{"formula": "CuZn2O3", "sg": "P3m1", "xc": "LDA", "unit cell volume [Å³]": 67.13, "number of atoms in the cell": 6}
{"formula": "Fe2C", "sg": "I4/mcm", "xc": "HSE06", "remark": "doubtful", "unit-cell volume [Å³]": 113.3, "number of formula units Z": 4}
{"formula": "monoclinic TiZrN2", "sg": "C2/m, no. 12", "xc": "r2SCAN+D3(BJ)-ATM", "unit cell volume (8 atoms) [Å³]": 85.69}
{"formula": "triclinic Ga3InO6", "sg": "P-1, no. 2", "xc": "HSE06", "cell volume [Å³]": 227.8, "number of formula units Z": 2}
{"formula": "MnCo4InGa2", "sg": "Pmmm", "xc": "PBEsol", "conventional cell volume [Å³]": 97.44, "number of atoms in the cell": 8}
{"formula": "triclinic Ti2Cu3Na6GeO12", "sg": "P-1, no. 2", "xc": "r2SCAN+U", "cell volume [Å³]": 252.0, "number of atoms in the cell": 24}
{"formula": "tetragonal Mn3Nb5", "sg": "P4/mmm, no. 123", "xc": "PBEsol", "cell volume V (8 atoms) [Å³]": 118.8, "volume per atom [Å³]": 14.85}
{"formula": "rhombohedral Ba2CdB2O6", "sg": "R-3m, no. 166", "xc": "r²SCAN", "unit cell volume (hexagonal axes, 33 atoms) [Å³]": 448.5}
{"formula": "Sc2In3GaN6", "sg": "P4mm", "xc": "PBE", "conventional cell volume (12 atoms) [Å³]": 145.2}
{"formula": "tetragonal InSr3", "sg": "P4/mmm, no. 123", "xc": "PBEsol", "unit cell volume [Å³]": 168.7, "number of formula units Z": 1}
{"formula": "cubic RhZr3", "sg": "Pm-3n, no. 223", "xc": "PET-OMat-S (machine-learned potential)", "volume of the conventional unit cell (Z = 2) [Å³]": 159.6}
{"formula": "YGa2Al3N6", "sg": "Cm", "xc": "r²SCAN", "volume of the unit cell (Z = 2) [Å³]": 285.3}
{"formula": "cubic Cd3Nb", "sg": "Pm-3m, no. 221", "xc": "r2SCAN-L", "unit cell volume (Z = 1) [Å³]": 79.13, "volume per atom [Å³]": 19.78}
{"formula": "cubic ZnCd3O4", "sg": "P-43m, no. 215", "xc": "r²SCAN", "volume of the unit cell (8 atoms) [Å³]": 120.2, "volume per atom [Å³]": 15.03}
{"formula": "tetragonal CuPtAg", "sg": "P4/nmm, no. 129", "xc": "optB88-vdW", "volume of the unit cell (Z = 2) [Å³]": 90.08}
{"formula": "hexagonal BeKSb", "sg": "P63/mmc, no. 194", "xc": "PET-OMAD-S+D3(BJ) (machine-learned potential)", "unit cell volume [Å³]": 151.8, "number of formula units Z": 2}
{"formula": "Rb", "sg": "I4/mmm", "xc": "BEEF-vdW", "unit cell volume (2 atoms) [Å³]": 187.7}
{"formula": "Pd2PtSn", "sg": "P4/mmm", "xc": "r²SCAN", "unit-cell volume (Z = 1) [Å³]": 64.40}
{"formula": "Ba2Ga7Sn", "sg": "P4mm", "xc": "r2SCAN+rVV10", "volume of the conventional unit cell [Å³]": 232.6, "number of formula units Z": 1}
{"formula": "hexagonal ZnPdY", "sg": "P-62m, no. 189", "xc": "r²SCAN", "unit cell volume (Z = 3) [Å³]": 175.5, "volume per atom [Å³]": 19.50}
{"formula": "CdSnS2", "sg": "P4mm", "xc": "rev-vdW-DF2", "unit cell volume (Z = 1) [Å³]": 97.83}
{"formula": "hexagonal PdCeP", "sg": "P63/mmc, no. 194", "xc": "PET-OMat-S (machine-learned potential)", "unit cell volume (Z = 2) [Å³]": 120.7, "volume per atom [Å³]": 20.11}
{"formula": "Hf2ZrS6", "sg": "P-31m", "xc": "r2SCAN+rVV10", "volume of the conventional unit cell [Å³]": 202.8, "number of formula units Z": 1}
{"formula": "Na2O", "sg": "I41/amd", "xc": "PBEsol", "cell volume V (12 atoms) [Å³]": 185.9}